First-principles data

[rigid-ion Morse (force field)] MgAl2TiO6 in R3, -3.6% uniaxial strain along [0001]: softest optical mode frequency at q = 0 (negative if unstable) = 242.3 cm⁻¹
[Boltzmann equation in PET-MAD, on a structure that the potential relaxed and DFT didn't] CuPtO2 in Pmmm, temperature: 300, grain: 50: orientationally averaged κ_ph at room temperature from the BTE with MLIP force constants = 40.55 W/(m K), κ_L along the highest-κ_L direction (BTE, MLIP, 300 K) = 67.85 W/(m K), lowest principal lattice thermal conductivity (LTC) at room temperature from a phonon BTE calculation with a machine learning potential (MLP) = 23.31 W/(m K), ratio of maximum to minimum directional lattice thermal conductivity at room temperature from the Boltzmann transport equation with a machine learning interatomic potential = 2.91, mean phonon thermal conductivity κ_ph at room temperature for isotopically pure material (Boltzmann transport, machine-learned force field) = 41.72 W/(m K), average fractional linewidth Γ/ω at room temperature from the phonon BTE with an ML potential = 0.92 %
[r²SCAN] In8As in I4/mmm: average volume of indium atoms by Bader partitioning = 25.7 Å³, average volume of arsenic atoms by Bader partitioning = 27.1 Å³
[PBEsol+DMFT] Nb2NiAl3 in P63/mmc: calculated band-gap energy = 0.00 eV